{"compound": "rhombohedral BaSrPtGa", "space_group": "R3m, rhombohedral", "method": "HSE06", "calculated band gap E_g [eV]": 0.00}
{"compound": "BiPtTe", "space_group": "P213", "method": "PBEsol + SOC", "phonon energy at 50% accumulation of the 77 K electrical resistivity [meV]": 7.1}
{"compound": "Dy2ScAlTeSe5", "space_group": "Cm", "method": "r2SCAN+D4", "remark": "4f moments left out", "magnetic moment per atom [μB/atom]": 0.00}
{"compound": "In0.5625Ga0.4375As/GaAs0.4375Sb0.5625 on GaAs0.4375Sb0.5625(110)", "method": "HSE06 + SOC", "E_c(GaAs0.4375Sb0.5625) - E_c(In0.5625Ga0.4375As) [eV]": 0.506, "E_v(In0.5625Ga0.4375As) - E_v(GaAs0.4375Sb0.5625) [eV]": -0.413, "calculated bandgap of In0.5625Ga0.4375As [eV]": 0.570, "calculated bandgap of GaAs0.4375Sb0.5625 [eV]": 0.663}
{"compound": "tetragonal BaU2O7", "space_group": "I41/amd, tetragonal", "system": "holes", "method": "r2SCAN + SOC", "remark": "The holes are so heavy that they may hop rather than move in bands, which the calculation assumes", "absolute Seebeck coefficient S(T = 900 K) at doping level N = 1e+18 cm⁻³ [μV/K]": 850, "absolute Seebeck coefficient S(T = 900 K) at doping level N = 1e+19 cm⁻³ [μV/K]": 652, "absolute Seebeck coefficient S(T = 900 K) at doping level N = 1e+20 cm⁻³ [μV/K]": 453, "absolute Seebeck coefficient S(T = 900 K) at doping level N = 1e+21 cm⁻³ [μV/K]": 253}
{"compound": "hexagonal Mg15Cu", "space_group": "P-6m2, hexagonal", "method": "r2SCAN", "G [GPa]": 23.2, "Young's modulus [GPa]": 58.9, "lateral contraction ratio ν": 0.27, "density [g/cm^3]": 2.07, "K [GPa]": 42.2, "A_U": 0.07}
{"compound": "rhombohedral InIrSe3", "space_group": "R-3, rhombohedral", "system": "(2-1-16) facet, top layer Se, then Se and In2Ir2Se2, from the bulk band edges", "method": "HSE06", "surface IP [eV]": 5.71}
{"compound": "monoclinic In4Sn3Bi2", "space_group": "C2/m, monoclinic", "method": "r2SCAN+rVV10", "unscreened plasma energy of the conduction electrons [eV]": 5.68, "minimum unscreened ħω_p over polarizations [eV]": 5.11, "first (lowest) plasmon energy [eV]": 12.48, "−ε_1/ε_2 at 633 nm": 1.2, "total solar absorptance of an opaque surface [%]": 19, "luminous transmittance T_lum for a 10 nm thin film [%]": 14}
{"compound": "monoclinic CsKCd2SPo2", "space_group": "Cm, monoclinic", "system": "biaxially strained by +3.6% in the (001) plane", "method": "r2SCAN", "wavenumber of the lowest-lying optical phonon at the Brillouin zone centre (negative if imaginary) [cm⁻¹]": 40.81}
{"compound": "triclinic FeMoO4", "space_group": "P-1, triclinic", "method": "r2SCAN+U", "G [GPa]": 99, "Young's modulus [GPa]": 257}
{"compound": "tetragonal ScRh2PtB", "space_group": "P4/mmm, tetragonal", "method": "MS2", "remark": "doubtful: it includes the strain energy of another functional's geometry", "formation energy per atom [eV per atom]": -0.74}
{"compound": "monoclinic SrCa3IrO6", "space_group": "C2, monoclinic", "method": "r2SCAN", "hole effective mass along [010] [m_e]": 2.9, "valence-band hole effective mass at an angle of 12° to the reciprocal axis c* [m_e]": 6.7, "hole effective mass m_h* at 12° from [100] [m_e]": 17}